{"compound": "Mg2AuGa8", "space_group": "No. 123", "method": "DFT-r2SCAN", "ρλ along the worst axis [×10⁻¹⁶ Ω m²]": 11.3}
{"compound": "Nb2Co2GaBi", "space_group": "I-42d", "method": "DFT-r2SCAN", "convex hull distance ΔE_hull [meV per atom]": 74, "cohesive energy (E_coh) [eV per atom]": 4.75, "mass per unit volume [g/cm³]": 9.52, "SOC-corrected formation energy [eV per atom]": -0.153}
{"compound": "VPd14Zn", "space_group": "No. 123", "method": "DFT-r2SCAN", "V 3d projected DOS at the Fermi level (states/eV per V atom)": 1.98, "Pd 4d projected DOS at the Fermi level (states/eV per Pd atom)": 0.98, "Zn 3d projected DOS at the Fermi level (states/eV per Zn atom)": 0.011}
{"compound": "Ba2Sr2As2O", "space_group": "No. 139", "system": "at a temperature of 300 K", "method": "r²SCAN+rVV10", "Λ_median of heat-carrying phonons [nm]": 28, "thermal-conductivity-weighted median phonon group velocity [km/s]": 2.2, "median τ_ph (heat carriers) [ps]": 10}